| Compound | Space group | Theory | Remark | Result |
|---|---|---|---|---|
| LiCuMg$_{3}$Ni$_{3}$O$_{8}$ | R$\bar{3}$m | r2SCAN+U | - | volume of the unit cell (hexagonal axes) 435.4 Å³; number of atoms in the cell 48 |
| CsMnOsO$_{6}$ | P$\bar{3}$1m | DFT-PBEsol | - | volume of the unit cell 292.0 Å³; number of formula units Z 2; volume per atom 16.22 Å³ |
| Sn$_{6}$CSi$_{3}$ | R3m | DFT-HSE06 | doubtful: this method may have relaxed the cell to another structure than the given one | volume of the unit cell (hexagonal axes, 30 atoms) 792.6 Å³ |
| SrAuNi$_{4}$ | P$\bar{6}$m2 | PET-OMat-S (machine-learned potential) | - | volume of the unit cell 95.86 Å³; number of atoms in the cell 6; volume per atom 15.98 Å³ |
| cadmium silicon phosphide | I$\bar{4}$2d | DFT-r2SCAN | - | volume of the unit cell 339.0 Å³; number of atoms in the cell 16 |
| La$_{3}$FeSn | P4mm | PET-OMat-S (machine-learned potential) | - | volume of the unit cell (Z = 1) 146.3 Å³ |
| Sb$_{2}$SeTe$_{2}$ | R3m | PBE+D3(BJ) | - | volume of the unit cell (hexagonal axes, 15 atoms) 443.0 Å³ |
| HfPS | Immm | DFT-HSE06 | - | volume of the unit cell 210.7 Å³; number of formula units Z 4; volume per atom 17.56 Å³ |